Simulation summary

## Mg2Y3Au2AgIn [Amm2, No. 38]
PET-OMat-S (machine-learned potential) results
remark: doubtful: it relaxed to a cell whose proportions differ from the given one's by over 8%
volume of the unit cell (18 atoms): 417.2 Å³
volume per atom: 23.18 Å³

## ordered Ba1.5Sr0.5Pd [P-3m1, No. 164]
GGA-PBEsol results
volume of the conventional unit cell (12 atoms): 501.7 Å³
volume per atom: 41.81 Å³